Computed values

compound  symmetry  theory  result
tetragonal Co2GaHf  P4/mmm, tetragonal  PBEsol  unit-cell volume (Z = 1) 52.87 Å³; volume per atom 13.22 Å³
ScBi3S6  R-3  SOGGA  unit cell volume (hexagonal axes, Z = 6) 1520 Å³
monoclinic HfS3Se5Ti3  Pm, monoclinic  r2SCAN+D3(BJ)  volume of the conventional unit cell 260.4 Å³; number of atoms in the cell 12
CaCN2  R-3m  AM05  unit cell volume (hexagonal axes) 174.9 Å³; number of formula units Z 3
tetragonal Mo2W3  I4/mmm, tetragonal  PBEsol  conventional cell volume 155.4 Å³; number of formula units Z 2
tetragonal Co2IrTa  P4/mmm, tetragonal  SevenNet-l3i5 (machine-learned potential)  volume of the unit cell 53.02 Å³; number of atoms in the cell 4; volume per atom 13.25 Å³
chalcopyrite-type CuN2P  -  r2SCAN+rVV10  cell volume V (16 atoms) 151.7 Å³
orthorhombic AlMgRu  Pmmm, orthorhombic  MACE-MPA-0 (machine-learned potential)  unit cell volume (3 atoms) 55.41 Å³
tetragonal GeTe4Zn2  I-4, tetragonal  r2SCAN+rVV10  unit-cell volume (14 atoms) 414.4 Å³
cubic OsRu3Si2Ti2  Pn-3m, cubic  MS-PBEl  unit cell volume 213.5 Å³; number of atoms in the cell 16
monoclinic NbO6ScSr2  C2/m, monoclinic  MACE-MPA-0+D3(BJ) (machine-learned potential)  volume of the conventional unit cell (Z = 2) 266.1 Å³; volume per atom 13.30 Å³
cubic HfSSe  F-43m, cubic  r2SCAN+rVV10  conventional cell volume 1156 Å³; number of atoms in the cell 48
trigonal Hg2MgS2Se  P3m1, trigonal  PBE  cell volume 321.9 Å³; number of formula units Z 2; volume per atom 26.83 Å³
hexagonal Cu3Mg2P  P63/mmc, hexagonal  PBEsol  volume of the conventional unit cell (12 atoms) 164.3 Å³; volume per atom 13.70 Å³
tetragonal Rh2TaV  P4/mmm, tetragonal  MS-B86bl  unit-cell volume (4 atoms) 58.10 Å³; volume per atom 14.53 Å³
hexagonal OSc2  P63mc, hexagonal  r2SCAN  cell volume V 94.04 Å³; number of atoms in the cell 6; volume per atom 15.67 Å³